Computed values

formula & space group & case & theory & remark & result & observed \\
\hline
chekhovichite (Bi2Te2O5(TeO3)2) & - & - & r2SCAN meta-GGA & - & shear modulus 25.7 GPa; elastic modulus (E) 63.7 GPa; Poisson's ratio 0.24; density 6.90 g/cm3; B 39.9 GPa; A^U 0.74 & Bi2Te2O5(TeO3)2 (chekhovichite, P21): density = 6.88 g/cm³ (measured specific gravity) \\
ZrTaMn & Imma & - & r2SCAN meta-GGA & - & logarithmic volume derivative of the magnetic moment 1.92; B 120 GPa & - \\
BiSc(BO3)2 & R-3 & - & r2SCAN meta-GGA & - & zz component of the Bi electric-field-gradient tensor in its principal axis system -8.17 ×10²¹ V/m²; (Vxx − Vyy)/Vzz at the Bi site 0.00; absolute value of eQV_zz/h at the bismuth nucleus 83.3 MHz; highest zero-field quadrupole resonance frequency of the Bi nuclei 13.9 MHz; zz component of the Sc electric-field-gradient tensor in its principal axis system -1.39 ×10²¹ V/m²; (Vxx − Vyy)/Vzz at the Sc site 0.00 & - \\
LaSc3Al8 & Cm & Hf-on-Sc substitution (next to 12 Al, 3 La and 1 Sc), 1 in 9 & DFT (PBEsol) & - & DOS within ~0.4 eV of EF 0.573 states/eV per atom & - \\
Na2LuIn3Te6 & P-3m1 & - & r²SCAN+rVV10 & - & bulk elastic modulus 39 GPa & - \\
Ba2MgAsP & Cmc2_1 & - & r²SCAN+rVV10 shifted to the HSE06 gap & - & calculated E_onset − Eg 0.23 eV; direct absorption edge (α = 10 μm⁻¹) 2.33 eV; direct optical absorption coefficient α at λ = 589 nm 4.6 per μm; ideal solar cell efficiency η (thickness L = 0.5 μm, direct absorption) 23.2 % & - \\
melilite-type barium magnesium disilicate & - & F-on-O substitution, site 4e at 0.36 0.86 0.75, in the growth that favours it most & r²SCAN with HSE06 band edges & - & defect formation energy at the valence band maximum (q = +1) -3.11 eV; defect formation energy at the valence band maximum (q = -1) 6.38 eV & - \\
ferroelectric orthorhombic ZrO2(100)/tetragonal WSi2(001) & - & - & r²SCAN+rVV10 & this method missed its lab check & total (electronic + ionic) dielectric constant of the film's bulk phase along the interface normal 21.5; optical dielectric constant of the film's bulk crystal along the film normal 4.96 & - \\
La2ScPd4Sb3 & P-4m2 & - & r2SCAN meta-GGA & - & product of resistivity and electron mean free path along the least favourable axis 60.0 ×10⁻¹⁶ Ω m² & - \\
LuBiO4 & P2_1/c & - & r2SCAN meta-GGA & elastically unstable & C44 59.8 GPa; C55 60.8 GPa; C66 -11.5 GPa; C15 38.2 GPa; C25 32.5 GPa; C35 20.2 GPa & - \\
cubic ZrN(100)/rhombohedral MoS2(0001) & - & - & r²SCAN+rVV10 & this method failed a lab check: work of separation & W_sep 1.02 J/m2 & - \\
Ca3AuIn3Ge2 & P31m & neutral Au-on-Ge antisite, 27-atom cell & r2SCAN meta-GGA & - & DOS within ~0.4 eV of EF 0.256 states/eV per atom & - \\
MnIrO4 & Cmmm & - & r²SCAN+U & - & DOS at the Fermi level (SOC included) 0.24 per eV per atom & - \\
InTe & Fm-3m & - & SCAN & the same as its TO mode, since it is a metal in this method & longitudinal optical phonon frequency at the Γ point 83.3 cm-1 & - \\
calcium orthogermanate (Ca2GeO4) & Imma & - & G₀W₀@r²SCAN & - & calculated Eg^G₀W₀ 6.00 eV & - \\
RbCuZrSe3 & Cmcm & - & r²SCAN+rVV10 & - & volume 25 Å3/atom & - \\